Calculated properties

## half-Heusler BiRhZr, negative charge carriers (e⁻)
HSE06+SOC results
maximum S²σ/τ at 300 K: 22 ×10¹⁰ W/(m K² s)
maximum S²σ/τ at 600 K: 62 ×10¹⁰ W/(m K² s)
maximum S²σ/τ at 900 K: 98 ×10¹⁰ W/(m K² s)

## GaAgPd6 (#123)
DFT-r2SCAN results
principal EFG component V_zz at the Ag site: 0.81 ×10²¹ V/m²
EFG asymmetry parameter η at the Ag site: 0.00
principal EFG component V_zz at the Ga site: -1.36 ×10²¹ V/m²
EFG asymmetry parameter η at the Ga site: 0.00
size of the Ga NMR quadrupolar coupling C_Q: 5.61 MHz
highest pure quadrupole resonance frequency of gallium: 2.80 MHz

## PuCeNa2Br8 (#10)
r2SCAN+U shifted to the HSE06 gap results
RI (long-wavelength limit): 1.71
optical dielectric constant: 2.92
refractive index n (λ = 589 nm): 1.73
Δn(λ → ∞): 0.066
birefringence Δn at 589 nm: 0.072
Abbe coefficient: 40

## Cu3AuN (Pm-3m)
optB88-vdW results
remark: without LO-TO splitting
highest phonon wavenumber at q = 0 (without LO–TO splitting): 524 cm⁻¹

## Ta6Nb5Al (Immm)
DFT-r2SCAN results
density of states at the Fermi energy: 1.12 per eV per atom

## Al2GaY6 (#71)
DFT-r2SCAN results
width of the energy range where the principal components of Re ε differ in sign: 0.00 eV
mean imaginary dielectric constant ε₂ due to interband transitions at wavelengths of 800 to 2500 nm: 37

## wurtzite beryllium selenide (#186), interstitial Cu (Cu_{i})
r2SCAN with HSE06 band edges results
ε(0/+) − E_v: 3.03 eV
E_c − ε(0/+): 1.09 eV
ε(-/0) − E_v: 3.23 eV
E_c − ε(-/0): 0.90 eV

## AlGaCu2Se4 (102) surface (#82)
DFT-r2SCAN results
surface energy σ: 0.51 J/m²

## Sc2CeRb2Se6 (#12)
r2SCAN+rVV10 shifted to the HSE06 gap results
refractive index at 589 nm normal to the ab plane: 2.33
refractive index at 589 nm for light polarized along b: 2.87
refractive index along the a axis at 589 nm: 2.88

## orthorhombic K2S3(100)/rhombohedral B(11-20) interface
r2SCAN+rVV10 with HSE06 band edges results
ΔE_v (K2S3 relative to B): -1.27 eV
ΔE_c (K2S3 relative to B): -0.96 eV

## AgSrPO4 (#82), in the unit cell of CaAgPO4
DFT-PBEsol results
remark: without LO-TO splitting
highest phonon wavenumber at q = 0 (without LO–TO splitting): 1021 cm⁻¹

## In4Y3La (#51)
DFT-r2SCAN results
average La Bader charge: 1.09 e
average Y Bader charge: 1.40 e
average In Bader charge: -1.32 e

## Cd2SrAs2 (10-12) surface (#164), half a plane of Sr termination above Cd
r2SCAN+rVV10 results
surface energy σ: 0.81 J/m²

## AlIr2ZrLa (#119)
DFT-r2SCAN results
K_0: 135 GPa

## HgTh3C (#221)
DFT-r2SCAN results
principal EFG component V_zz at the Th site: -75.9 ×10²¹ V/m²
EFG asymmetry parameter η at the Th site: 0.00
size of the Th NMR quadrupolar coupling C_Q: 5707 MHz
highest pure quadrupole resonance frequency of thorium: 1712 MHz
principal EFG component V_zz at the Hg site: 0.00 ×10²¹ V/m²
principal EFG component V_zz at the C site: 0.00 ×10²¹ V/m²

## calcium orthotellurate (Ca3TeO6) (#148)
DFT-r2SCAN results
calculated minimum direct band gap: 4.12 eV
calculated band gap including spin-orbit coupling: 3.84 eV

## 3C-SiC(110) with a TiOs overlayer
r2SCAN with HSE06 band edges results
remark: this method failed its lab check
φ_Bn: 0.09 eV
φ_Bp: 2.13 eV

## AlCaSiO4F (#15), mobile holes (h⁺)
HSE06+SOC results
absolute Seebeck coefficient S(T = 900 K) at doping level N = 1e+18 cm⁻³: 834 uV/K
absolute Seebeck coefficient S(T = 900 K) at doping level N = 1e+19 cm⁻³: 636 uV/K
absolute Seebeck coefficient S(T = 900 K) at doping level N = 1e+20 cm⁻³: 438 uV/K
absolute Seebeck coefficient S(T = 900 K) at doping level N = 1e+21 cm⁻³: 246 uV/K

## MgAs2O6 (#162), neutral As-site vacancy (V_{As}), 27-site supercell, all Δμ = 0 relative to the elemental phases
WC results
remark: doubtful: it includes the strain energy of another functional's geometry
formation enthalpy: 10.64 eV

## KLi6AsO6 (R-3m)
HSE06+BSE results
ground-state direct-exciton binding energy: 1.047 eV
refractive index at 589 nm including excitonic effects: 1.828

## PuNp2Sr3N6 (#12)
DFT-r2SCAN results
calculated bandgap: 0.00 eV

## tysonite lanthanum trifluoride (#165), temperature: 300 K
DFT-r2SCAN results
100 × F_cubic/F_harmonic at classical thermal displacements: 15
% of heat-carrying phonon scattering from 4ph processes: 16
percentage contribution of tunneling to thermal conductivity: 43

## Be2WTa2 (#127)
DFT-r2SCAN results
principal EFG component V_zz at the Ta site: -5.60 ×10²¹ V/m²
EFG asymmetry parameter η at the Ta site: 0.03
size of the Ta NMR quadrupolar coupling C_Q: 429 MHz
highest pure quadrupole resonance frequency of tantalum: 92.0 MHz
principal EFG component V_zz at the W site: 19.7 ×10²¹ V/m²
EFG asymmetry parameter η at the W site: 0.00

## Ga2SbNAs2 (#156)
DFT-PBEsol results
enthalpy of formation: 0.08 eV/atom